{"formula": "Ge2TeSe3", "sg": "No. 5", "xc": "r2SCAN+rVV10", "conventional cell volume [Å³]": 347.0, "number of atoms in the cell": 12, "volume per atom [Å³]": 28.92}
{"formula": "KNaMgTe2", "sg": "No. 57", "xc": "GGA-PBE", "conventional cell volume (Z = 4) [Å³]": 706.0}